spinel Na₂MoO₄
functional: r2SCAN
c_V(298 K): 0.660 J/(g K)

orthorhombic Sr₃SbP(100) surface in Pnma, top layer 2 Sr, then Sb
functional: r2SCAN+rVV10
outward displacement of the outermost Sr atoms relative to the slab centre: -0.49 Å